{"formula": "Li2BeSiO4", "sg": "Pc", "case": "(010) surface, ending in O over LiBe, O and O", "xc": "r2SCAN meta-GGA", "perpendicular relaxation of the outermost oxygen atoms away from the slab's central plane [Å]": -0.07}
{"formula": "hexagonal Rh₂Al₅ intermetallic", "sg": "P6₃/mmc", "case": "(10-10) surface plane, outermost layer half a plane of Al, subsurface Al", "xc": "r2SCAN meta-GGA", "perpendicular relaxation of the outermost aluminum atoms away from the slab's central plane [Å]": -0.06}